First-principles data

Crystal, Space group, Method, Result
La6RhPd5, Immm, r²SCAN, "n(Pd 4d) per atom summed over filled states 9.2; palladium 4d band centre (filled states only, Fermi level at zero) -3.30 eV"
Pd8InGe2, C2/m, r²SCAN, electronic density of states at the Fermi level N(EF) 0.37 per eV per atom